{"formula": "SrV4O10", "sg": "Cm", "xc": "r2SCAN+U", "vanadium 3d occupation number per atom": 2.9, "vanadium 3d band centre (filled states only, valence band top at zero) [eV]": -4.63, "oxygen 2p occupation number per atom": 4.8, "oxygen 2p band centre (filled states only, valence band top at zero) [eV]": -4.26}
{"formula": "RbMoO2F3", "sg": "Imma", "xc": "r2SCAN", "rubidium 4p occupation number per atom": 6.0, "rubidium 4p band centre (filled states only, valence band top at zero) [eV]": -7.93, "molybdenum 4d occupation number per atom": 3.3, "molybdenum 4d band centre (filled states only, valence band top at zero) [eV]": -3.91, "oxygen 2p occupation number per atom": 4.6, "oxygen 2p band centre (filled states only, valence band top at zero) [eV]": -1.75}
{"formula": "hexagonal Sm7Rh3", "sg": "P63mc", "xc": "r2SCAN", "samarium 5d occupation number per atom": 2.1, "Sm 5d-band center vs. E_F (occupied states) [eV]": -1.74, "rhodium 4d occupation number per atom": 8.4, "Rh 4d-band center vs. E_F (occupied states) [eV]": -2.63}
{"formula": "tetragonal PrCu2Sn2", "sg": "P4/nmm", "xc": "r2SCAN", "praseodymium 5d occupation number per atom": 2.3, "Pr 5d-band center vs. E_F (occupied states) [eV]": -2.22, "copper 3d occupation number per atom": 9.7, "Cu 3d-band center vs. E_F (occupied states) [eV]": -3.38, "tin 5s occupation number per atom": 1.4, "Sn 5s-band center vs. E_F (occupied states) [eV]": -7.73}
{"formula": "tetragonal Ho2FeGa8", "sg": "P4/mmm", "xc": "r2SCAN", "holmium 5d occupation number per atom": 2.6, "Ho 5d-band center vs. E_F (occupied states) [eV]": -2.92, "iron 3d occupation number per atom": 6.9, "Fe 3d-band center vs. E_F (occupied states) [eV]": -2.32, "gallium 4s occupation number per atom": 1.1, "Ga 4s-band center vs. E_F (occupied states) [eV]": -6.43}
{"formula": "tetragonal Zr5Ga2Al", "sg": "I4/mcm", "xc": "r2SCAN", "zirconium 4d occupation number per atom": 3.0, "Zr 4d-band center vs. E_F (occupied states) [eV]": -1.37, "gallium 4s occupation number per atom": 1.1, "Ga 4s-band center vs. E_F (occupied states) [eV]": -6.52, "gallium 4p occupation number per atom": 2.4, "Ga 4p-band center vs. E_F (occupied states) [eV]": -2.07}
{"formula": "orthorhombic TaRhAu2", "sg": "Pmma", "xc": "r2SCAN", "tantalum 5d occupation number per atom": 3.8, "Ta 5d-band center vs. E_F (occupied states) [eV]": -3.21, "rhodium 4d occupation number per atom": 8.2, "Rh 4d-band center vs. E_F (occupied states) [eV]": -3.17, "gold 5d occupation number per atom": 9.7, "Au 5d-band center vs. E_F (occupied states) [eV]": -4.82}
{"formula": "K2CdBr3Cl", "sg": "Immm", "xc": "r2SCAN+rVV10", "potassium 3p occupation number per atom": 6.0, "potassium 3p band centre (filled states only, valence band top at zero) [eV]": -12.10, "cadmium 4d occupation number per atom": 10, "cadmium 4d band centre (filled states only, valence band top at zero) [eV]": -7.01, "bromine 4p occupation number per atom": 5.7, "bromine 4p band centre (filled states only, valence band top at zero) [eV]": -0.94}
{"formula": "trigonal LaPdCrO6", "sg": "P-31c", "xc": "r2SCAN", "lanthanum 5d occupation number per atom": 1.0, "lanthanum 5d band centre (filled states only, valence band top at zero) [eV]": -3.67, "lanthanum 4f occupation number per atom": 0.2, "lanthanum 4f band centre (filled states only, valence band top at zero) [eV]": -2.50, "palladium 4d occupation number per atom": 7.8, "palladium 4d band centre (filled states only, valence band top at zero) [eV]": -4.21}
{"formula": "orthorhombic YScCr2B8", "sg": "Pmc21", "xc": "r2SCAN", "yttrium 4d occupation number per atom": 2.1, "Y 4d-band center vs. E_F (occupied states) [eV]": -4.09, "scandium 3d occupation number per atom": 1.8, "Sc 3d-band center vs. E_F (occupied states) [eV]": -3.24, "chromium 3d occupation number per atom": 5.0, "Cr 3d-band center vs. E_F (occupied states) [eV]": -2.67}
{"formula": "KFe(SO4)2", "sg": "C2/m", "xc": "r2SCAN+U", "potassium 3p occupation number per atom": 6.0, "potassium 3p band centre (filled states only, valence band top at zero) [eV]": -10.66, "iron 3d occupation number per atom": 5.6, "iron 3d band centre (filled states only, valence band top at zero) [eV]": -5.90, "sulfur 3p occupation number per atom": 1.2, "sulfur 3p band centre (filled states only, valence band top at zero) [eV]": -6.11}
{"formula": "hexagonal Y6FeSn2", "sg": "P-62m", "xc": "r2SCAN", "tin 5p occupation number per atom": 3.3, "Sn 5p-band center vs. E_F (occupied states) [eV]": -1.90}
{"formula": "tetragonal Sr2CaCu3O6", "sg": "P4/mmm", "xc": "r2SCAN+U", "copper 3d occupation number per atom": 9.3, "Cu 3d-band center vs. E_F (occupied states) [eV]": -3.50, "oxygen 2p occupation number per atom": 5.2, "O 2p-band center vs. E_F (occupied states) [eV]": -2.50}
{"formula": "monoclinic GeI2O6F2", "sg": "P21", "xc": "r2SCAN+rVV10", "oxygen 2p occupation number per atom": 4.9, "oxygen 2p band centre (filled states only, valence band top at zero) [eV]": -2.13, "fluorine 2p occupation number per atom": 5.6, "fluorine 2p band centre (filled states only, valence band top at zero) [eV]": -3.08}
{"formula": "tetragonal GdCoC", "sg": "P42/mmc", "xc": "r2SCAN", "gadolinium 5d occupation number per atom": 2.1, "gadolinium 4f occupation number per atom": 7.1, "Gd 4f-band center vs. E_F (occupied states) [eV]": -4.66, "cobalt 3d occupation number per atom": 7.7, "Co 3d-band center vs. E_F (occupied states) [eV]": -2.18, "carbon 2p occupation number per atom": 3.4}
{"formula": "tetragonal Pt2PdSn", "sg": "P4/mmm", "xc": "r2SCAN", "platinum 5d occupation number per atom": 9.1, "Pt 5d-band center vs. E_F (occupied states) [eV]": -3.28, "palladium 4d occupation number per atom": 9.3, "Pd 4d-band center vs. E_F (occupied states) [eV]": -3.06, "tin 5s occupation number per atom": 1.4, "Sn 5s-band center vs. E_F (occupied states) [eV]": -7.98}
{"formula": "orthorhombic BaPd2Si", "sg": "Cmcm", "xc": "r2SCAN", "barium 5p occupation number per atom": 6.0, "Ba 5p-band center vs. E_F (occupied states) [eV]": -14.17, "palladium 4d occupation number per atom": 9.4, "Pd 4d-band center vs. E_F (occupied states) [eV]": -3.51, "silicon 3p occupation number per atom": 3.1, "Si 3p-band center vs. E_F (occupied states) [eV]": -3.40}
{"formula": "cubic Ca6Ag16N", "sg": "Im-3m", "xc": "r2SCAN", "silver 4d occupation number per atom": 9.9, "Ag 4d-band center vs. E_F (occupied states) [eV]": -4.93, "nitrogen 2p occupation number per atom": 4.9, "N 2p-band center vs. E_F (occupied states) [eV]": -2.61}
{"formula": "LaScCu2", "sg": "R-3m", "xc": "r2SCAN", "lanthanum 5d occupation number per atom": 2.5, "La 5d-band center vs. E_F (occupied states) [eV]": -1.85, "lanthanum 4f occupation number per atom": 0.1, "La 4f-band center vs. E_F (occupied states) [eV]": -1.63, "scandium 3d occupation number per atom": 1.8, "Sc 3d-band center vs. E_F (occupied states) [eV]": -1.65}
{"formula": "YCoGe2", "sg": "Immm", "xc": "r2SCAN", "yttrium 4d occupation number per atom": 2.2, "Y 4d-band center vs. E_F (occupied states) [eV]": -2.79, "cobalt 3d occupation number per atom": 8.0, "Co 3d-band center vs. E_F (occupied states) [eV]": -1.52, "germanium 4s occupation number per atom": 1.4, "Ge 4s-band center vs. E_F (occupied states) [eV]": -8.74}
{"formula": "monoclinic Sn3O(PO4)3", "sg": "P21/m", "xc": "r2SCAN", "oxygen 2p occupation number per atom": 4.9, "O 2p-band center vs. E_F (occupied states) [eV]": -5.76}
{"formula": "Ti5Sn3B", "sg": "P63/mcm", "xc": "r2SCAN", "boron 2p occupation number per atom": 2.5, "B 2p-band center vs. E_F (occupied states) [eV]": -2.65}
{"formula": "monoclinic ZnSnAsP", "sg": "Cc", "xc": "r2SCAN", "zinc 3d occupation number per atom": 10, "zinc 3d band centre (filled states only, valence band top at zero) [eV]": -6.97, "tin 5s occupation number per atom": 1.3, "tin 5s band centre (filled states only, valence band top at zero) [eV]": -8.27, "tin 5p occupation number per atom": 2.2, "arsenic 4s occupation number per atom": 1.7}
{"formula": "monoclinic BaTeO3", "sg": "P21/c", "xc": "r2SCAN", "barium 5p occupation number per atom": 5.9, "barium 5p band centre (filled states only, valence band top at zero) [eV]": -10.34, "tellurium 5s occupation number per atom": 1.2, "tellurium 5s band centre (filled states only, valence band top at zero) [eV]": -7.60, "tellurium 5p occupation number per atom": 2.0, "tellurium 5p band centre (filled states only, valence band top at zero) [eV]": -3.58}
{"formula": "MgIn12Ga7", "sg": "R-3", "xc": "r2SCAN", "indium 5s occupation number per atom": 1.2, "In 5s-band center vs. E_F (occupied states) [eV]": -4.90, "indium 5p occupation number per atom": 1.8, "In 5p-band center vs. E_F (occupied states) [eV]": -3.56, "gallium 4s occupation number per atom": 1.2, "Ga 4s-band center vs. E_F (occupied states) [eV]": -5.77}
{"formula": "monoclinic Na3Al(HPO4)(PO4)(OH)", "sg": "C2/m", "xc": "r2SCAN", "oxygen 2p occupation number per atom": 5.1, "oxygen 2p band centre (filled states only, valence band top at zero) [eV]": -3.02}
{"formula": "HgNO2", "sg": "P21/c", "xc": "r2SCAN+rVV10", "mercury 5d occupation number per atom": 9.9, "mercury 5d band centre (filled states only, valence band top at zero) [eV]": -5.34, "nitrogen 2p occupation number per atom": 2.5, "nitrogen 2p band centre (filled states only, valence band top at zero) [eV]": -6.44, "oxygen 2p occupation number per atom": 4.5, "oxygen 2p band centre (filled states only, valence band top at zero) [eV]": -4.55}
{"formula": "monoclinic Cs2AlP3O10", "sg": "P21/c", "xc": "r2SCAN", "cesium 5p occupation number per atom": 6.0, "cesium 5p band centre (filled states only, valence band top at zero) [eV]": -6.21, "aluminum 3p occupation number per atom": 0.8, "aluminum 3p band centre (filled states only, valence band top at zero) [eV]": -5.80, "phosphorus 3p occupation number per atom": 1.1, "phosphorus 3p band centre (filled states only, valence band top at zero) [eV]": -5.71}
{"formula": "monoclinic Sc2Mn2Sn2C", "sg": "C2/m", "xc": "r2SCAN", "tin 5p occupation number per atom": 3.1, "Sn 5p-band center vs. E_F (occupied states) [eV]": -2.91, "carbon 2p occupation number per atom": 3.5, "C 2p-band center vs. E_F (occupied states) [eV]": -3.49}
{"formula": "cubic ScNi4Sb", "sg": "F-43m", "xc": "r2SCAN", "antimony 5p occupation number per atom": 3.7, "Sb 5p-band center vs. E_F (occupied states) [eV]": -4.78}
{"formula": "tetragonal Sr2CaGe2", "sg": "P4/mbm", "xc": "r2SCAN", "germanium 4s occupation number per atom": 1.7, "Ge 4s-band center vs. E_F (occupied states) [eV]": -7.68, "germanium 4p occupation number per atom": 3.8, "Ge 4p-band center vs. E_F (occupied states) [eV]": -1.44}
{"formula": "orthorhombic ScVP", "sg": "Pnma", "xc": "r2SCAN", "scandium 3d occupation number per atom": 2.1, "Sc 3d-band center vs. E_F (occupied states) [eV]": -2.04, "vanadium 3d occupation number per atom": 4.1, "V 3d-band center vs. E_F (occupied states) [eV]": -1.52, "phosphorus 3p occupation number per atom": 3.9, "P 3p-band center vs. E_F (occupied states) [eV]": -4.10}